Simulation summary

crystal	symmetry	functional	result
Al₂ScF₉	P-3m1, #164	LDA	volume of the conventional unit cell 152.2 Å³; number of atoms in the cell 12
Cd₃Zn₂STe₄	P1, #1	PET-MAD-S 1.6 (machine-learned potential)	volume of the conventional unit cell 303.0 Å³; number of formula units Z 1; volume per atom 30.30 Å³
InAg₂SbO₆	Pnma, #62	r2SCAN+rVV10	unit-cell volume (Z = 4) 521.2 Å³
ZnMg₅O₆	P-3m1, #164	PBEsol+D3	conventional cell volume (12 atoms) 112.3 Å³
AcTlTe₂	R-3m, #166	r2SCAN+rVV10	volume of the unit cell (hexagonal axes) 476.5 Å³; number of atoms in the cell 12
Ta₂Si₃C₅	R3m, #160	MACE-MPA-0 (machine-learned potential)	unit-cell volume (hexagonal axes) 363.1 Å³; number of atoms in the cell 30
AcSbAs	Cmce	r2SCAN+rVV10	volume of the unit cell (24 atoms) 717.4 Å³; volume per atom 29.89 Å³
cubic BaTiO3	Pm-3m	PET-OMat-S (machine-learned potential)	volume of the conventional unit cell (5 atoms) 65.62 Å³
InScN₂	R-3m, #166	r2SCAN	volume of the unit cell (hexagonal axes) 287.9 Å³; number of atoms in the cell 24
Ni₂SSe	I-4m2, #119	WC	volume of the unit cell 544.0 Å³; number of atoms in the cell 32
CdI2-type HfS₂	-	vdW-DF3-opt1	conventional cell volume (3 atoms) 65.28 Å³; volume per atom 21.76 Å³
GaInAsSb	Pmm2, #25	PBE	conventional cell volume 119.4 Å³; number of atoms in the cell 4